Within r²SCAN, the molybdenum silver silicide MoAgSi2 [P4/nmm] is found to have an E_form of -0.32 eV/atom.

Within r2SCAN+U, the cesium copper fluoride Cs4Cu3F10 [C2/m] is found to have an E_form of -2.46 eV/atom.

Co2Fe3Cr(PO4)6 [R3] was studied in r2SCAN+U, where its E_form equals -2.13 eV/atom.

K2TeAt6 [I4/m] was studied in WC (remark: doubtful: it includes the strain energy of another functional's geometry), where its E_form equals -0.77 eV/atom.

AgGaSn intermetallic [Cm] was studied in r²SCAN, where its E_form equals 0.11 eV/atom.

Ta2Nb4CN5 [C2/m] was studied in LDA (remark: doubtful: it includes the strain energy of another functional's geometry), where its E_form equals -1.57 eV/atom.

Mg3Er intermetallic [Fm-3m] was studied in SOGGA, where its E_form equals -0.10 eV/atom.

the potassium calcium bismuth antimonide K2Ca2BiSb [P4mm] was studied in r2SCAN+rVV10, where its E_form equals -0.92 eV/atom.

Within r2SCAN+rVV10, HgC10N2H8Br2 [Cmmm] is found to have an E_form of -0.06 eV/atom.

CoFe(PO4)2 [P2_1/m] was studied in r2SCAN+U, where its E_form equals -2.05 eV/atom.

Within r2SCAN+rVV10, CdZn3S4 [I-42m] is found to have an E_form of -0.92 eV/atom.

Within r²SCAN, Lu4N2S3 [C2/m] is found to have an E_form of -2.20 eV/atom.

Within r²SCAN, the potassium lanthanum ruthenium oxide KLa2RuO6 [C2/m] (remark: not the ground state) is found to have an E_form of -2.51 eV/atom.

SrRhZn intermetallic [P4/nmm] was studied in r²SCAN, where its E_form equals -0.41 eV/atom.

the sodium rubidium bismuth telluride NaRbBi2Te4 [C2] was studied in SevenNet-0 (machine-learned potential), where its E_form equals -0.54 eV/atom.

the americium palladium gold silicide Am2Pd3AuSi4 [P-4m2] was studied in r²SCAN, where its E_form equals -0.75 eV/atom.

Lu2Co3Al intermetallic [R-3m] was studied in r²SCAN, where its E_form equals -0.30 eV/atom.

the barium palladium zinc arsenide BaPdZnAs2 [I-4m2] was studied in r²SCAN, where its E_form equals -0.76 eV/atom.

HgIn intermetallic [Pm-3m] was studied in PBEsol, where its E_form equals -0.02 eV/atom.

Within TM, AgGa3 intermetallic [P4/mmm] is found to have an E_form of 0.02 eV/atom.

TiPt2Au [P4/mmm] was studied in r²SCAN, where its E_form equals -0.69 eV/atom.

the barium vanadium nitride BaVN2 [Cmce] was studied in r2SCAN+rVV10, where its E_form equals -1.35 eV/atom.

the lanthanum silver fluoride LaAg3F6 [P2_1/c] was studied in r²SCAN, where its E_form equals -2.40 eV/atom.

Within r²SCAN, YMg4In2 intermetallic [P4_2/mnm] is found to have an E_form of -0.24 eV/atom.

Within r²SCAN, HfV2Co intermetallic [R3m] is found to have an E_form of -0.19 eV/atom.

the scandium tin sulfide Sc2SnS [R3m] was studied in r²SCAN, where its E_form equals -1.35 eV/atom.

hafnium nitride iodide [Pmmn] was studied in HSEsol, where its E_form equals -1.64 eV/atom.

bismuth orthoborate [P2_1/c] was studied in r²SCAN, where its E_form equals -1.99 eV/atom.

the vanadium molybdenum oxide V4Mo3O19 [P2_1/m] (nonmagnetic calculation) was studied in r2SCAN+rVV10, where its E_form equals -2.27 eV/atom.

RhCu2 intermetallic [Cm] was studied in r²SCAN, where its E_form equals 0.05 eV/atom.

Within r2SCAN+U, the calcium vanadium oxide Ca5VO6 [C2/m] is found to have an E_form of -3.08 eV/atom.

Within r²SCAN, Sr2CuO2Cl [R-3m] is found to have an E_form of -2.39 eV/atom.